At the r2SCAN level, orthorhombic Ca4N2Se [#63] shows a strongest infrared line of 251 cm-1, a strongest infrared line's intensity of 1684 km/mol, a total infrared intensity of 5937 km/mol and a highest polar longitudinal frequency of 530 cm-1. According to r2SCAN+rVV10 and r2SCAN, In2Te5 [C2/m] has a strongest infrared line of 42 cm-1, a strongest infrared line's intensity of 763 km/mol, a total infrared intensity of 1575 km/mol and a highest polar longitudinal frequency of 200 cm-1. According to r2SCAN+U+rVV10 and HSE06, triclinic CoSeO4·5H2O [#2] has a strongest infrared line of 3416 cm-1, a strongest infrared line's intensity of 3199 km/mol, a total infrared intensity of 19251 km/mol and a highest polar longitudinal frequency of 3668 cm-1. According to r2SCAN+U and HSE06, monoclinic Sr3MgCoO6 [#15] has a strongest infrared line of 372 cm-1, a strongest infrared line's intensity of 1193 km/mol, a total infrared intensity of 6825 km/mol and a highest polar longitudinal frequency of 639 cm-1. At the r2SCAN level, orthorhombic silver sulfocyanide shows a strongest infrared line of 2162 cm-1, a strongest infrared line's intensity of 450 km/mol, a total infrared intensity of 746 km/mol and a highest polar longitudinal frequency of 2179 cm-1. According to r2SCAN+U and HSE06, Ba2CoSi2O7 [P-421m] has a strongest infrared line of 878 cm-1, a strongest infrared line's intensity of 1655 km/mol, a total infrared intensity of 7500 km/mol and a highest polar longitudinal frequency of 1050 cm-1. At the r2SCAN level, hexagonal PrP3O9·3H2O [#174] shows a strongest infrared line of 1025 cm-1, a strongest infrared line's intensity of 3388 km/mol, a total infrared intensity of 15213 km/mol and a highest polar longitudinal frequency of 3748 cm-1. At the r2SCAN+rVV10 and r2SCAN level, orthorhombic CaBi2O(BO3)2 [#62] shows a strongest infrared line of 1352 cm-1, a strongest infrared line's intensity of 1957 km/mol, a total infrared intensity of 10430 km/mol and a highest polar longitudinal frequency of 1443 cm-1.